{"compound": "Ba2Au3Ga4Sn", "space_group": "P-4m2", "method": "r²SCAN", "E above hull [meV/atom]": 15, "cohesive energy (E_coh) [eV/atom]": 3.49, "Fermi-level density of states [per eV per atom]": 0.46, "bare Sommerfeld coefficient [mJ/(mol K²)]": 10.9, "ρ [g/cm^3]": 8.94, "SOC-corrected formation energy [eV/atom]": -0.611}
{"compound": "Na3Zn4F12", "space_group": "Im-3", "method": "r²SCAN", "E above hull [meV/atom]": 1, "cohesive energy (E_coh) [eV/atom]": 3.64, "Fermi-level density of states [per eV per atom]": 0.26, "bare Sommerfeld coefficient [mJ/(mol K²)]": 11.4, "ρ [g/cm^3]": 4.00}
{"compound": "Sr3UZr2N6", "space_group": "C2/m", "method": "r²SCAN", "E above hull [meV/atom]": 1, "cohesive energy (E_coh) [eV/atom]": 5.79, "Fermi-level density of states [per eV per atom]": 0.22, "bare Sommerfeld coefficient [mJ/(mol K²)]": 6.4, "ρ [g/cm^3]": 7.06, "SOC-corrected formation energy [eV/atom]": -1.556}
{"compound": "MgPd5P", "space_group": "P4/mmm", "method": "r²SCAN", "E above hull [meV/atom]": 0.0, "cohesive energy (E_coh) [eV/atom]": 4.26, "Fermi-level density of states [per eV per atom]": 0.26, "bare Sommerfeld coefficient [mJ/(mol K²)]": 4.20, "ρ [g/cm^3]": 9.25}
{"compound": "Mg3Rh4Al", "space_group": "P4/mmm", "method": "r²SCAN", "E above hull [meV/atom]": 8, "cohesive energy (E_coh) [eV/atom]": 4.49, "Fermi-level density of states [per eV per atom]": 0.39, "bare Sommerfeld coefficient [mJ/(mol K²)]": 7.36, "ρ [g/cm^3]": 7.42}
{"compound": "Cu2SF", "space_group": "R-3m", "method": "r²SCAN", "E above hull [meV/atom]": 144, "cohesive energy (E_coh) [eV/atom]": 3.62, "Fermi-level density of states [per eV per atom]": 0.62, "bare Sommerfeld coefficient [mJ/(mol K²)]": 5.84, "ρ [g/cm^3]": 4.51}
{"compound": "Zr2TiNiPd3As4", "space_group": "Pm", "method": "r²SCAN", "E above hull [meV/atom]": 36, "cohesive energy (E_coh) [eV/atom]": 4.89, "Fermi-level density of states [per eV per atom]": 0.18, "bare Sommerfeld coefficient [mJ/(mol K²)]": 4.6, "ρ [g/cm^3]": 7.95}
{"compound": "Ba2Pd3PtIn4", "space_group": "P-4m2", "method": "r²SCAN", "E above hull [meV/atom]": 31, "cohesive energy (E_coh) [eV/atom]": 3.87, "Fermi-level density of states [per eV per atom]": 0.53, "bare Sommerfeld coefficient [mJ/(mol K²)]": 12.5, "ρ [g/cm^3]": 8.38, "SOC-corrected formation energy [eV/atom]": -0.694}
{"compound": "NaCl-type americium monotelluride (AmTe)", "method": "r2SCAN+rVV10", "E above hull [meV/atom]": 0.0, "cohesive energy (E_coh) [eV/atom]": 4.27, "Fermi-level density of states [per eV per atom]": 0.20, "bare Sommerfeld coefficient [mJ/(mol K²)]": 0.96, "ρ [g/cm^3]": 9.32, "SOC-corrected formation energy [eV/atom]": -1.646}
{"compound": "La2Ir4As3P", "space_group": "P-4m2", "method": "r²SCAN", "E above hull [meV/atom]": 15, "cohesive energy (E_coh) [eV/atom]": 5.79, "Fermi-level density of states [per eV per atom]": 0.40, "bare Sommerfeld coefficient [mJ/(mol K²)]": 9.5, "ρ [g/cm^3]": 11.82, "SOC-corrected formation energy [eV/atom]": -0.943}
{"compound": "Ti2TaRh5", "space_group": "Pbam", "method": "r²SCAN", "E above hull [meV/atom]": 17, "cohesive energy (E_coh) [eV/atom]": 6.31, "Fermi-level density of states [per eV per atom]": 0.33, "bare Sommerfeld coefficient [mJ/(mol K²)]": 6.16, "ρ [g/cm^3]": 11.11, "SOC-corrected formation energy [eV/atom]": -0.745}
{"compound": "SrSiH", "space_group": "R-3m", "method": "r²SCAN", "E above hull [meV/atom]": 32, "cohesive energy (E_coh) [eV/atom]": 3.44, "Fermi-level density of states [per eV per atom]": 0.17, "bare Sommerfeld coefficient [mJ/(mol K²)]": 1.17, "ρ [g/cm^3]": 3.25}
{"compound": "MgNiIr2B", "space_group": "P4/mmm", "method": "r²SCAN", "E above hull [meV/atom]": 99, "cohesive energy (E_coh) [eV/atom]": 5.68, "Fermi-level density of states [per eV per atom]": 0.29, "bare Sommerfeld coefficient [mJ/(mol K²)]": 3.45, "ρ [g/cm^3]": 12.31, "SOC-corrected formation energy [eV/atom]": -0.300}
{"compound": "Li3Pa2TiSe6", "space_group": "C2/m", "method": "r²SCAN", "E above hull [meV/atom]": 18, "cohesive energy (E_coh) [eV/atom]": 4.60, "Fermi-level density of states [per eV per atom]": 0.34, "bare Sommerfeld coefficient [mJ/(mol K²)]": 9.5, "ρ [g/cm^3]": 6.25, "SOC-corrected formation energy [eV/atom]": -1.487}
{"compound": "BaSrTi2OSe2F2", "space_group": "I4mm", "method": "r²SCAN", "E above hull [meV/atom]": 70, "cohesive energy (E_coh) [eV/atom]": 5.32, "Fermi-level density of states [per eV per atom]": 0.19, "bare Sommerfeld coefficient [mJ/(mol K²)]": 3.96, "ρ [g/cm^3]": 5.29}
{"compound": "MgAuZn2", "space_group": "I-4m2", "method": "r²SCAN", "E above hull [meV/atom]": 60, "cohesive energy (E_coh) [eV/atom]": 2.28, "Fermi-level density of states [per eV per atom]": 0.22, "bare Sommerfeld coefficient [mJ/(mol K²)]": 2.08, "ρ [g/cm^3]": 9.20, "SOC-corrected formation energy [eV/atom]": -0.268}
{"compound": "PuI2", "space_group": "P63mc", "method": "r2SCAN+rVV10", "E above hull [meV/atom]": 26, "cohesive energy (E_coh) [eV/atom]": 3.58, "Fermi-level density of states [per eV per atom]": 0.62, "bare Sommerfeld coefficient [mJ/(mol K²)]": 4.41, "ρ [g/cm^3]": 7.15, "SOC-corrected formation energy [eV/atom]": -1.298}
{"compound": "NiRu3Al4", "space_group": "Pmmm", "method": "r²SCAN", "E above hull [meV/atom]": 6, "cohesive energy (E_coh) [eV/atom]": 5.50, "Fermi-level density of states [per eV per atom]": 0.49, "bare Sommerfeld coefficient [mJ/(mol K²)]": 9.20, "ρ [g/cm^3]": 7.55}
{"compound": "Ca3Cu6Zn2", "space_group": "Im-3m", "method": "r²SCAN", "E above hull [meV/atom]": 34, "cohesive energy (E_coh) [eV/atom]": 3.10, "Fermi-level density of states [per eV per atom]": 0.47, "bare Sommerfeld coefficient [mJ/(mol K²)]": 12.3, "ρ [g/cm^3]": 5.49}
{"compound": "YSc2Mg2", "space_group": "Cmcm", "method": "r²SCAN", "E above hull [meV/atom]": 34, "cohesive energy (E_coh) [eV/atom]": 3.15, "Fermi-level density of states [per eV per atom]": 0.98, "bare Sommerfeld coefficient [mJ/(mol K²)]": 11.60, "ρ [g/cm^3]": 2.97}
{"compound": "V2Ni5Ru", "space_group": "Pbam", "method": "r²SCAN", "E above hull [meV/atom]": 14, "cohesive energy (E_coh) [eV/atom]": 5.07, "Fermi-level density of states [per eV per atom]": 0.41, "bare Sommerfeld coefficient [mJ/(mol K²)]": 7.68, "ρ [g/cm^3]": 9.11}
{"compound": "Ag2Au6Ge", "space_group": "Cmmm", "method": "r²SCAN", "E above hull [meV/atom]": 87, "cohesive energy (E_coh) [eV/atom]": 3.32, "Fermi-level density of states [per eV per atom]": 0.31, "bare Sommerfeld coefficient [mJ/(mol K²)]": 6.57, "ρ [g/cm^3]": 15.16, "SOC-corrected formation energy [eV/atom]": 0.036}
{"compound": "Nb3V3Rh2", "space_group": "R32", "method": "r²SCAN", "E above hull [meV/atom]": 43, "cohesive energy (E_coh) [eV/atom]": 5.82, "Fermi-level density of states [per eV per atom]": 0.57, "bare Sommerfeld coefficient [mJ/(mol K²)]": 10.80, "ρ [g/cm^3]": 8.67}
{"compound": "Pd2IrSe2", "space_group": "Ibam", "method": "r²SCAN", "E above hull [meV/atom]": 126, "cohesive energy (E_coh) [eV/atom]": 4.26, "Fermi-level density of states [per eV per atom]": 0.35, "bare Sommerfeld coefficient [mJ/(mol K²)]": 4.15, "ρ [g/cm^3]": 10.84, "SOC-corrected formation energy [eV/atom]": -0.176}
{"compound": "Sc3Pd2Si3", "space_group": "Cmcm", "method": "r²SCAN", "E above hull [meV/atom]": 5, "cohesive energy (E_coh) [eV/atom]": 5.26, "Fermi-level density of states [per eV per atom]": 0.38, "bare Sommerfeld coefficient [mJ/(mol K²)]": 7.20, "ρ [g/cm^3]": 5.27}
{"compound": "hexagonal erbium trihydride (ErH3)", "method": "r²SCAN", "E above hull [meV/atom]": 0.0, "Fermi-level density of states [per eV per atom]": 0.006, "bare Sommerfeld coefficient [mJ/(mol K²)]": 0.060, "ρ [g/cm^3]": 7.80, "experiment": "ErH3 (hexagonal, P-3c1): density 7.63 g/cm³"}
{"compound": "LaPd2", "space_group": "P6/mmm", "method": "r²SCAN", "E above hull [meV/atom]": 85, "cohesive energy (E_coh) [eV/atom]": 4.82, "Fermi-level density of states [per eV per atom]": 0.53, "bare Sommerfeld coefficient [mJ/(mol K²)]": 3.75, "ρ [g/cm^3]": 8.63}
{"compound": "Ca5YGa6", "space_group": "Immm", "method": "r²SCAN", "E above hull [meV/atom]": 62, "cohesive energy (E_coh) [eV/atom]": 3.14, "Fermi-level density of states [per eV per atom]": 0.45, "bare Sommerfeld coefficient [mJ/(mol K²)]": 12.7, "ρ [g/cm^3]": 4.09}
{"compound": "Zr4Rh3Ir", "space_group": "I4/mmm", "method": "r²SCAN", "E above hull [meV/atom]": 84, "cohesive energy (E_coh) [eV/atom]": 6.60, "Fermi-level density of states [per eV per atom]": 0.83, "bare Sommerfeld coefficient [mJ/(mol K²)]": 15.68, "ρ [g/cm^3]": 10.13, "SOC-corrected formation energy [eV/atom]": -0.822}
{"compound": "Sc3Zr4Al", "space_group": "Immm", "method": "r²SCAN", "E above hull [meV/atom]": 67, "cohesive energy (E_coh) [eV/atom]": 4.90, "Fermi-level density of states [per eV per atom]": 0.80, "bare Sommerfeld coefficient [mJ/(mol K²)]": 14.96, "ρ [g/cm^3]": 4.78}
{"compound": "Mg2Co5Ge4", "space_group": "Fmmm", "method": "r²SCAN", "E above hull [meV/atom]": 145, "cohesive energy (E_coh) [eV/atom]": 3.88, "Fermi-level density of states [per eV per atom]": 0.44, "bare Sommerfeld coefficient [mJ/(mol K²)]": 11.4, "ρ [g/cm^3]": 6.49}
{"compound": "LaAu3Al2", "space_group": "Cmmm", "method": "r²SCAN", "E above hull [meV/atom]": 58, "cohesive energy (E_coh) [eV/atom]": 4.27, "Fermi-level density of states [per eV per atom]": 0.42, "bare Sommerfeld coefficient [mJ/(mol K²)]": 5.88, "ρ [g/cm^3]": 10.9, "SOC-corrected formation energy [eV/atom]": -0.733}